Simulation summary

Q: What does r2SCAN with the coupling to phonons give for Sc8InS4 [#87]?
A: The Sommerfeld coefficient γ (r2SCAN, SOC-corrected where applicable) is 11.68 mJ/(mol K²).

Q: What does Eliashberg theory (on r2SCAN's linear response, with PBEsol's spin-orbit correction) give for CaAu10Al2 [#69]?
A: The Sommerfeld coefficient γ (r2SCAN, SOC-corrected where applicable) is 15.53 mJ/(mol K²), the Tc (anisotropic Eliashberg, r2SCAN, any SOC correction included) is 1.4 K, the λ is 0.67, the Tc (isotropic Migdal–Eliashberg) is 1.3 K, the London magnetic penetration depth of the defect-free crystal (r2SCAN plus any SOC correction) is 56 nm and the ξ0 (clean limit, r2SCAN + any SOC correction) is 437 nm.